Calculated properties

formula & system & method & result \\
\hline
chalcopyrite silver indium sulfide & +1% axial strain in the [100] direction & PBEsol & energy relative to the unstrained cell 0.199 meV/atom; uniaxial stress, positive in tension 0.270 GPa \\
kesterite-type Cu$_{2}$ZnGeTe$_{4}$ & (001) plane strained biaxially by -1.5% & r2SCAN & energy relative to the unstrained cell 2.922 meV/atom; mean in-plane stress, positive in tension -1.167 GPa \\